Computed values

Ag2Zn7Al2 [C2/m] | DFT-r2SCAN | ⟨q_Bader⟩(Ag): -0.63 e | ⟨q_Bader⟩(Zn): -0.10 e | ⟨q_Bader⟩(Al): 0.97 e
Co2Al2Ge [P-3m1] | DFT-r2SCAN | ⟨q_Bader⟩(Co): -1.74 e | ⟨q_Bader⟩(Al): 1.82 e | ⟨q_Bader⟩(Ge): -0.17 e